Computed values

According to r2SCAN, C-type InP$_{3}$O$_{9}$ has a shear elastic modulus of 37.2 GPa, a tensile modulus of 89.7 GPa, a Poisson's ratio σ of 0.21, a theoretical density of 3.38 g/cm3, a B of 49.9 GPa and a universal anisotropy index A^U of 0.39. When InP3O9 (monoclinic, Cc) is measured, the density is 3.41 g/cm³ (experimental density).
According to r2SCAN, Y$_{4}$MnS$_{7}$ (space group Cm, monoclinic) has an electron DOS effective mass of 0.79 m_0, a N$_{c}$ at 300 K of 1.8e+19 cm^-3, a separation between the lowest conduction band and the next one of the same spin of 0.45 eV, a valence-band hole effective mass of 2.8 m_0, a hole DOS effective mass of 4.5 m_0 and a N$_{v}$ at 300 K of 2.4e+20 cm^-3.
At the r2SCAN level, PmYNb$_{2}$O$_{8}$ (space group I$\bar{4}$, tetragonal) shows a ΔE$_{f}$ of -3.44 eV per atom.
According to r2SCAN, Cu$_{2}$Au$_{5}$Al$_{2}$ (space group P1, triclinic) has a DOS at the Fermi level of 0.27 per eV per atom.